DFT results

## rock-salt MgSe (space group Fm-3m, cubic), (311) face, top layer a half layer of Se, then Mg
r²SCAN results
out-of-plane displacement of outer selenium atoms (positive away from the slab centre): 0.21 Å

## Ba₃CaBi₂O₉ (space group P-3m1, trigonal), (01-12) face, top layer a half layer of O, then BaBi
r²SCAN results
out-of-plane displacement of outer oxygen atoms (positive away from the slab centre): 0.31 Å

## C₈H₇NdO₉ (space group P-1, triclinic), (011) face, top layer H, then a half layer of H and O
r²SCAN+rVV10 results
out-of-plane displacement of outer hydrogen atoms (positive away from the slab centre): 0.91 Å

## post-perovskite Fe₂O₃, (001) face, top layer a half layer of FeO, then O
r²SCAN+U results
out-of-plane displacement of outer iron atoms (positive away from the slab centre): -0.52 Å
out-of-plane displacement of outer oxygen atoms (positive away from the slab centre): -0.04 Å